{"compound": "hexagonal KCuTe", "space_group": "P6_3/mmc", "method": "an optimally tuned hybrid with spin-orbit coupling", "calculated band gap [eV]": 2.2}
{"compound": "SrSiV2O8", "space_group": "P-3", "system": "(10-10) surface, 13.8 Å film", "method": "HISS", "calculated band gap [eV]": 5.4}
{"compound": "monoclinic Sr2Ga2TaSbO10", "space_group": "P2/c", "method": "hybrid DFT (HSE06)", "calculated band gap [eV]": 4.6}
{"compound": "monoclinic MnV2Cl6", "space_group": "C2/m", "method": "hybrid DFT (HSE06)", "calculated band gap [eV]": 3.7}
{"compound": "CaAg2Se2", "space_group": "P-3m1", "method": "hybrid DFT (HSE06)", "calculated band gap [eV]": 1.5}
{"compound": "monoclinic Mo5C2", "space_group": "C2/c", "method": "DFT-PBEsol", "calculated band gap [eV]": 0.0}
{"compound": "orthorhombic Mg2Pb3S3Se2", "space_group": "Imm2", "method": "AK13", "calculated band gap [eV]": 1.6}
{"compound": "trigonal Sr2MgH6", "space_group": "P-3m1", "method": "DFT-PBEsol", "calculated band gap [eV]": 2.5}
{"compound": "orthorhombic Cr2CuN", "space_group": "Pmmn", "method": "DFT (r2SCAN)", "calculated band gap [eV]": 0.0}
{"compound": "CuH10C10P2O2I", "space_group": "C2", "method": "r2SCAN+rVV10", "calculated band gap [eV]": 2.3}
{"compound": "trigonal HfTiSnO6", "space_group": "P312", "method": "revTPSS", "calculated band gap [eV]": 2.1}
{"compound": "monoclinic Na2Mn(SO4)2·2H2O", "space_group": "P2_1/c", "method": "r2SCAN+U", "calculated band gap [eV]": 4.8}
{"compound": "RbIrWO6", "space_group": "Imma", "method": "hybrid DFT (HSE06)", "calculated band gap [eV]": 1.0}
{"compound": "cubic ZnHfPtPd", "space_group": "F-43m", "system": "cell parameters taken from MgHfPtPd", "method": "optB88-vdW", "calculated band gap [eV]": 0.0}
{"compound": "orthorhombic LiAgPuO4", "space_group": "Imma", "method": "hybrid DFT (HSE06)", "calculated band gap [eV]": 1.8}
{"compound": "C14 ScFe2", "space_group": "P63/mmc", "method": "DFT (r2SCAN)", "calculated band gap [eV]": 0.0}
{"compound": "Ti3H2", "space_group": "Immm", "method": "DFT (r2SCAN)", "calculated band gap [eV]": 0.0}
{"compound": "Lu0.5Ho1.5Ge2O7", "space_group": "P41212", "system": "random alloy", "method": "hybrid DFT (HSE06)", "remark": "4f levels left out", "calculated band gap [eV]": 5.7}
{"compound": "trigonal K3MgNp2O9", "space_group": "P-3m1", "method": "hybrid DFT (HSE06)", "calculated band gap [eV]": 2.2}
{"compound": "monoclinic CaSn2O5", "space_group": "C2/c", "method": "DD-PBE0", "calculated band gap [eV]": 4.0}
{"compound": "tetragonal FeCo2PdN", "space_group": "P4/mmm", "system": "+3.38% shear deformation between [110] and [001]", "method": "SCAN", "calculated band gap [eV]": 0.0}
{"compound": "monoclinic Co3PdGe4", "space_group": "C2/m", "method": "hybrid DFT (HSE06)", "calculated band gap [eV]": 0.0}
{"compound": "orthorhombic strontium stannate", "space_group": "Imma", "system": "[010] axis strained by +3.6%, remaining dimensions unchanged", "method": "GW (G0W0 from PBEsol)", "calculated band gap [eV]": 2.9, "observed": "unstrained SrSnO3 (Pnma): band gap 3.93 eV"}
{"compound": "strontium carbide-I", "method": "revPBE+D3", "calculated band gap [eV]": 1.7}